Calculated properties

crystal; symmetry; system; theory; remark; result
HfZrO4; No. 2; vacancy on the O sublattice, crystallographic site 2i, (x, y, z) = (0.43, 0.17, 0.34); r2SCAN with HSE06 band edges; further charges may be stable; "(2+/+) level relative to the valence band maximum 3.48 eV; (2+/+) level's depth below the conduction band minimum 1.90 eV; (+/0) level relative to the valence band maximum 4.04 eV; donor ionization energy (+/0) 1.33 eV"
rock-salt AlN; -; vacancy on the N sublattice; DD-RSH-CAM; -; "(3+/2+) level relative to the valence band maximum 1.15 eV; (3+/2+) level's depth below the conduction band minimum 5.63 eV; (2+/+) level relative to the valence band maximum 1.63 eV; (2+/+) level's depth below the conduction band minimum 5.14 eV; (+/0) level relative to the valence band maximum 5.21 eV; donor ionization energy (+/0) 1.56 eV"
rhombohedral GaAlF6; No. 148; interstitial H; DD-RSH-CAM; further charges may be stable; "(+/-) level relative to the valence band maximum 10.24 eV; (+/-) level's depth below the conduction band minimum 3.41 eV"
LiTaO2; P63/mmc; Cl on O's site; HSE06; further charges may be stable; "(+/0) level relative to the valence band maximum 2.06 eV; donor ionization energy (+/0) 0.63 eV; acceptor ionization energy (0/-) 2.23 eV; (0/-) level's depth below the conduction band minimum 0.47 eV"